Computed values

NaGaTe2 (I-42d, No. 122) was studied in MACE-MPA-0 (machine-learned potential), where its conventional cell volume (Z = 4) equals 552.1 Å³. Within DFT (PBE), Hg4PTe2Br (Pmm2) is found to have a cell volume V of 279.7 Å³, a number of formula units Z of 1 and a volume per atom of 34.96 Å³. Within PBE+D3(BJ), TlGaTeS (R3m, No. 160) is found to have a conventional cell volume (hexagonal axes) of 335.1 Å³, a number of atoms in the cell of 12 and a volume per atom of 27.93 Å³. Pt2NiAg2Cu7 (Pmmm) was studied in DFT (PBEsol), where its cell volume V equals 153.6 Å³ and its number of formula units Z equals 1. Within DFT (PBE), HfZr3Al2C2 (P3m1, No. 156) is found to have a unit cell volume of 138.4 Å³ and a number of formula units Z of 1. Within r2SCAN+rVV10, Nb2Mo3O13Cl2 (Pm, No. 6) is found to have a cell volume V (Z = 1) of 305.8 Å³. Ga2Sb (P63/mmc, No. 194) was studied in PET-OMAD-S (machine-learned potential), where its unit cell volume equals 128.2 Å³ and its number of formula units Z equals 2. Within MACE-MPA-0 (machine-learned potential), Ge3Sn2SiN8 (C2, No. 5) is found to have a unit cell volume of 352.4 Å³ and a number of formula units Z of 2. Within HSE06 hybrid DFT, Sc2FePd (P4/mmm, No. 123) is found to have a volume of the conventional unit cell of 65.51 Å³ and a number of atoms in the cell of 4. Within PBE+D3, SrHfO3 (Pnma, No. 62) is found to have a unit cell volume of 274.2 Å³ and a number of formula units Z of 4. Within DFT (PBEsol), Sn3FeNi12 (P4/mmm, No. 123) is found to have a unit cell volume of 191.8 Å³ and a number of atoms in the cell of 16. BaMgO2 (P4/nmm) was studied in r2SCAN meta-GGA, where its cell volume V equals 120.8 Å³ and its number of formula units Z equals 2. Mg4NPCl2 (I-4m2, No. 119) was studied in PET-OMAD-S (machine-learned potential), where its unit cell volume (Z = 2) equals 271.2 Å³. Within HSE06 hybrid DFT, Ca2BeP2 (I-42d, No. 122) is found to have a volume of the conventional unit cell of 394.4 Å³ and a number of atoms in the cell of 20. WMoCSi (P3m1) was studied in WC, where its unit cell volume (4 atoms) equals 49.82 Å³. Cs2CuAuCl6 (I4/mmm, No. 139) was studied in MACE-MPA-0 (machine-learned potential), where its conventional cell volume equals 610.1 Å³ and its number of atoms in the cell equals 20. Within r2SCAN+rVV10, BiOsO4 (C2/c, No. 15) is found to have a cell volume of 297.6 Å³, a number of formula units Z of 4 and a volume per atom of 12.40 Å³. Within r2SCAN meta-GGA, VRu3Si2 (Cmcm, No. 63) is found to have a conventional cell volume of 303.8 Å³, a number of atoms in the cell of 24 and a volume per atom of 12.66 Å³. SbVSe4 (P-6m2, No. 187) was studied in PBE+D3(BJ), where its unit cell volume equals 133.6 Å³ and its number of formula units Z equals 1. Within r2SCAN meta-GGA, Hf3Cr2FeAu3Si6 (F222) is found to have a unit cell volume (Z = 4) of 954.2 Å³. Within r2SCAN meta-GGA, TaCo2 (Cmmm) is found to have a conventional cell volume of 148.9 Å³ and a number of formula units Z of 4. Zr2Ti2PdAu (I-4m2) was studied in HSE06 hybrid DFT, where its unit cell volume (Z = 4) equals 445.8 Å³ and its volume per atom equals 18.57 Å³. CaZnO2 (Pnma, No. 62) was studied in r2SCAN meta-GGA, where its volume of the unit cell equals 191.7 Å³, its number of formula units Z equals 4 and its volume per atom equals 11.98 Å³. SnS2 (I-42d, No. 122) was studied in PBE+D3(BJ), where its unit-cell volume (12 atoms) equals 316.0 Å³.